DFT results

With r²SCAN+rVV10, we obtain for MnS6F2 (C2/m) a monolayer thickness t (top to bottom atomic plane) of 3.31 Å, a bulk interlayer spacing of 5.24 Å and a d_min (interlayer, atom to atom) of 2.89 Å.
Calculations on orthorhombic GaAlS3 (#36) with r²SCAN+rVV10 yield a monolayer thickness t (top to bottom atomic plane) of 6.74 Å, a bulk interlayer spacing of 9.25 Å and a d_min (interlayer, atom to atom) of 3.78 Å.
With r²SCAN+U+rVV10, we obtain for monoclinic MnVBr4 (#10) a monolayer thickness t (top to bottom atomic plane) of 3.05 Å, a layer strain upon isolation from the bulk of 0.0 %, a bulk interlayer spacing of 6.23 Å and a d_min (interlayer, atom to atom) of 3.87 Å.
With r²SCAN+rVV10, we obtain for BeSb2F12 (P1) a monolayer thickness t (top to bottom atomic plane) of 7.25 Å, a bulk interlayer spacing of 8.12 Å and a d_min (interlayer, atom to atom) of 2.82 Å.
Calculations on monoclinic V7Se12 (#12) with r²SCAN+rVV10 yield a monolayer thickness t (top to bottom atomic plane) of 9.38 Å, a layer strain upon isolation from the bulk of 0.0 %, a bulk interlayer spacing of 12.52 Å and a d_min (interlayer, atom to atom) of 3.71 Å.
Calculations on rhombohedral PaOIBr (#160) with r²SCAN+rVV10 yield a monolayer thickness t (top to bottom atomic plane) of 4.53 Å, a layer strain upon isolation from the bulk of 0.0 %, a bulk interlayer spacing of 7.84 Å and a d_min (interlayer, atom to atom) of 4.00 Å.
Calculations on monoclinic C4H5CdClN2O3 (#14) with r²SCAN+rVV10 yield a monolayer thickness t (top to bottom atomic plane) of 7.27 Å, a bulk interlayer spacing of 6.31 Å and a d_min (interlayer, atom to atom) of 1.70 Å.
With r²SCAN+rVV10, we obtain for rhombohedral GaS (#160) a monolayer thickness t (top to bottom atomic plane) of 4.58 Å, a layer strain upon isolation from the bulk of 0.0 %, a bulk interlayer spacing of 7.76 Å and a d_min (interlayer, atom to atom) of 3.79 Å.